Calculated properties

Q: What does BLYP give for Mn2B (dimanganese boride) in No. 140?
A: The formation energy is -0.3 eV per atom.
In experiments on Mn2B (I4/mcm), the formation enthalpy is -91.6 kJ/mol (tetragonal, 298 K).